crystal	space group	theory	MLFF-relaxed volume [Å³/atom]	MLFF formation energy at the MLFF-optimized geometry [eV per atom]	distance to the convex hull for the structure optimised solely with a machine-learnt potential [meV per atom]
Ba6Ga	P4/mmm	a learned potential, which relaxed it where DFT didn't	53.53	-0.076	51
NbRh₂B₂	#152	a learned potential, which relaxed it where DFT didn't	11.63	-0.304	289